DFT results

r²SCAN+rVV10 gives Ba2GeSe2S2 in P2_1/m (at 600 K) a frequency below which phonons contribute 50% of κ_L in 100 nm grains of 35 1/cm and a frequency below which phonons contribute 90% of κ_L in 100 nm grains of 95 1/cm.
DFT-HSE06 gives BaSb2F8 in C2/m a calculated band gap E_g of 5.72 eV.